Computed values

MoSe2Te2W (space group C2/m), free-standing 2D crystal, 2 monolayers
functional: rev-vdW-DF2
conduction band minimum below the vacuum level: 3.68 eV

AgOF (space group P-1), (11-1) surface, ending in AgOF over AgOF, from the bulk band edges
functional: DFT-r2SCAN
conduction band minimum below the vacuum level: 4.82 eV

LiO5PTi (space group Pnma), (100) surface plane, terminated by O over O, Ti, O2P and O, from the bulk band edges
functional: DFT-r2SCAN
conduction band minimum below the vacuum level: 7.01 eV

Al(OH)2Br·2H2O (space group C2/c), (100) surface, ending in half a plane of H over half a plane of H and O, from the bulk band edges
functional: DFT-HSE06
conduction band minimum below the vacuum level: 0.75 eV

F3Ir (space group R-3c), (10-11) surface plane, terminated by a half layer of Ir over F, from the bulk band edges
functional: DFT-HSE06
conduction band minimum below the vacuum level: 4.71 eV

CdSb2 (space group I4_122), (110) surface plane, terminated by a half layer of Cd over 2 Sb, from the bulk band edges
functional: r2SCAN+rVV10
conduction band minimum below the vacuum level: 4.53 eV

InAl3N4 (space group R3m), (11-20) surface, 8.0 Å film
functional: SCAN
conduction band minimum below the vacuum level: 3.80 eV

CaMgSb2, (100) surface slab, t_film ≈ 9 Å, surface ∥ parent {100}_tet, Cd replacing the outermost Mg
functional: optPBE-vdW
conduction band minimum below the vacuum level: 4.07 eV